With DFT (r2SCAN), we obtain for monoclinic Hg₂Zn₃MgTeSSe₄ (Cm) (superlattice, 2/2 stacking) a formation energy of -0.69 eV per atom.
Calculations on TiW7 (R-3m) with DFT (r2SCAN) yield a formation energy of -0.06 eV per atom.
With optB88-vdW, we obtain for Ba$_{2}$FeTaO$_{6}$ (#225) (remark: not the ground state; doubtful: it includes the strain energy of another functional's geometry) a formation energy of -2.92 eV per atom.
Calculations on BaIn$_{2}$P$_{2}$ (#166) with r2SCAN+rVV10 yield a formation energy of -0.76 eV per atom.
Calculations on La$_{2}$Pt$_{2}$GeAs (#187) with DFT (r2SCAN) yield a formation energy of -1.33 eV per atom.
Calculations on Sc$_{4}$ZrAg$_{5}$ (#123) with hybrid DFT (HSE06) (remark: doubtful: it includes the strain energy of another functional's geometry) yield a formation energy of -0.21 eV per atom.
With DFT (r2SCAN), we obtain for Ag$_{3}$PO$_{4}$ (#218) a formation energy of -1.22 eV per atom. In experiments on it, the formation enthalpy is -1005 kJ/mol (298 K).
With DFT (r2SCAN), we obtain for SrPtGeO$_{6}$ (#163) a formation energy of -1.52 eV per atom.
With r2SCAN+rVV10, we obtain for Ta4AgPd5 (Cmmm) a formation energy of -0.18 eV per atom.
Calculations on LaNi2GaP (P4/nmm) with DFT (r2SCAN) yield a formation energy of -0.89 eV per atom.
Calculations on cubic Tl$_{2}$O$_{3}$ with optB88-vdW yield a formation energy of -0.80 eV per atom. Measurements on Tl2O3 (Ia-3) find a formation enthalpy of -0.819 eV/atom.
Calculations on AgIn2AsTe2 (I-4m2) with r2SCAN+rVV10 yield a formation energy of -0.33 eV per atom.